Calculated properties

LDA run on Ir-Cu compound IrCu (P4/nmm) finished: softest optical mode frequency at q = 0 (negative if unstable) = 125.5 cm-1
SevenNet-0 (machine-learned potential) run on LiLaTi2O6 (lithium lanthanum titanium oxide) (Amm2) finished: softest optical mode frequency at q = 0 (negative if unstable) = -200.4 cm-1
rev-vdW-DF2 run on AlAsSiS (P3m1) finished: softest optical mode frequency at q = 0 (negative if unstable) = 79.54 cm-1, lattice thermal conductivity at 300 K, averaged over x, y and z = 25.37 W m-1 K-1, in-plane (⊥ c) lattice thermal conductivity at 300 K = 36.67 W m-1 K-1, κph ∥ c at 300 K = 2.754 W m-1 K-1, average lattice thermal conductivity of the isotopically pure crystal at 300 K = 25.61 W m-1 K-1
MACE-MPA-0 (machine-learned potential) run on NiAs-type scandium monotelluride finished: softest optical mode frequency at q = 0 (negative if unstable) = 110.8 cm-1
GFN1-xTB (tight binding) run on Pb6SSe5 (C2/m), +0.5% (100) biaxial strain finished: softest optical mode frequency at q = 0 (negative if unstable) = -73.72 cm-1
r2SCAN run on BaSrCdAs2 (barium strontium cadmium arsenide) (Cmc2_1), using the BaSrMgAs2 cell parameters finished: softest optical mode frequency at q = 0 (negative if unstable) = 61.53 cm-1
PBEsol run on LaAgMo2O8 (I-4) finished: softest optical mode frequency at q = 0 (negative if unstable) = 72.07 cm-1, mean high-frequency relative permittivity = 5.049, directionally averaged long-wavelength refractive index = 2.247, birefringence Δn (ne − no) = -0.039
PBEsol run on tungsten(IV) oxide (Fm-3m) finished: softest optical mode frequency at q = 0 (negative if unstable) = -160.3 cm-1
HSE06 run on Sr-Ca-Ga compound SrCa2Ga4 (Immm), +2.4% (001) biaxial strain finished: softest optical mode frequency at q = 0 (negative if unstable) = 63.24 cm-1
PBEsol run on Si7Ge (I-42m) finished: softest optical mode frequency at q = 0 (negative if unstable) = 121.2 cm-1, lattice thermal conductivity at 300 K, averaged over x, y and z = 48.91 W m-1 K-1, in-plane (⊥ c) lattice thermal conductivity at 300 K = 50.13 W m-1 K-1, κph ∥ c at 300 K = 46.48 W m-1 K-1, average lattice thermal conductivity of the isotopically pure crystal at 300 K = 52.96 W m-1 K-1
r2SCAN run on ordered Si0.5Ge0.5O2 (Pnc2) finished: softest optical mode frequency at q = 0 (negative if unstable) = 242.4 cm-1, mean high-frequency relative permittivity = 3.680, directionally averaged long-wavelength refractive index = 1.918
HSE06 run on MgCuF4 (magnesium copper fluoride) (P2_1/c) finished: softest optical mode frequency at q = 0 (negative if unstable) = 88.87 cm-1
HSE06 run on YAgOSe (R-3m) finished: softest optical mode frequency at q = 0 (negative if unstable) = 76.93 cm-1
PET-OMat-S (machine-learned potential) run on ordered HgS0.25Te0.75 (Cm) finished: softest optical mode frequency at q = 0 (negative if unstable) = 18.21 cm-1
AM05 run on Ba-Hg-Cu compound Ba2HgCu (R3m) finished: softest optical mode frequency at q = 0 (negative if unstable) = 55.87 cm-1
PET-OMat-S+D3(BJ) (machine-learned potential) run on AuAlS2 (gold aluminum sulfide) (P2/c), uniaxially strained by +2.25% along [001], zero transverse strain finished: softest optical mode frequency at q = 0 (negative if unstable) = 44.85 cm-1
SevenNet-l3i5 (machine-learned potential) run on CaMn2As2 (calcium manganese arsenide) (P-3m1), +3% (0001) biaxial strain (remark: not the ground state) finished: softest optical mode frequency at q = 0 (negative if unstable) = 88.24 cm-1
r2SCAN run on SnHgZn3S3Te2 (Cm) finished: softest optical mode frequency at q = 0 (negative if unstable) = 19.42 cm-1
HSE06 run on LaCoAs (lanthanum cobalt arsenide) (I4_1md) finished: softest optical mode frequency at q = 0 (negative if unstable) = 88.12 cm-1
r2SCAN run on BeCN2 (I-4m2), -1% [001] uniaxial strain finished: softest optical mode frequency at q = 0 (negative if unstable) = 369.0 cm-1
r2SCAN run on Mg2CuAlSe4 (magnesium copper aluminum selenide) (I-42m), -1.5% (100) biaxial strain finished: softest optical mode frequency at q = 0 (negative if unstable) = 65.67 cm-1
r2SCAN run on Na4Be4AsP3 (I4mm), at 6 GPa finished: softest optical mode frequency at q = 0 (negative if unstable) = 150.3 cm-1, mean high-frequency relative permittivity = 6.813, directionally averaged long-wavelength refractive index = 2.610
r2SCAN run on MgPb2SnSe4 (magnesium lead tin selenide) (C2/m), at 1 GPa finished: softest optical mode frequency at q = 0 (negative if unstable) = 47.79 cm-1
PET-OMAD-S (machine-learned potential) run on Co-Ni-Cu-Sn compound Co2NiCu3Sn6 (R-3), at 12 GPa finished: softest optical mode frequency at q = 0 (negative if unstable) = 81.18 cm-1